When a 2D slab of PtHgCl6 in C2/m (3 layers) is calculated with SCAN+rVV10, the energy of cleavage is 0.26 J/m2.